Calculations on F2 O1 Sn2 in C2/m with r2SCAN+SOC yield a r2SCAN gap with the coupling of 2.64 eV.
Calculations on Co1 In2 La6 Zn1 in R-3 with DFT (r2SCAN) yield a formation energy of -0.3 eV/atom.
Calculations on Ba2 N1 Np1 O3 in Immm with DFT (r2SCAN) yield a distance to the next valence band of its spin of 0.62 eV.
Calculations on a (010)-oriented surface of Cd3 Se1 Te2 in Cc (6.7 Å film) with DFT (PBEsol) yield a surface ionization energy of 5.3 eV.